Compound, Symmetry, Theory, Result
AgAl2Cu, Cmme, PET-MAD-S 1.6 (machine-learned potential), G_Hill 31.86 GPa; VRH Young's modulus 86.37 GPa; Poisson's ratio (Voigt–Reuss–Hill average) 0.355; v_L (polycrystal) 4.749 km/s; polycrystalline transverse sound velocity 2.249 km/s; Debye temperature derived from elastic moduli 306.5 K
LiNaGa2S4, I-4, PBE0, G_Hill 17.87 GPa; VRH Young's modulus 47.23 GPa; C11 72.17 GPa; C12 29.10 GPa; C13 38.33 GPa; C33 46.60 GPa